[r2SCAN] T2-MgAl2C2 (P-3m1), calculated at 300 K: κph = 19 W m⁻¹ K⁻¹, isotope-pure lattice thermal conductivity (LTC) = 20 W m⁻¹ K⁻¹, κ_lat (grain size 100 nm) = 13 W m⁻¹ K⁻¹, lattice heat diffusivity = 7.7 mm²/s, ρc_v = 2.53 MJ/(m³ K), heat-capacity-weighted anharmonic phonon linewidth as a percentage of frequency = 1.5
[r2SCAN] TaCu2 (I4/mmm): formation energy from the elements = 0.11 eV/atom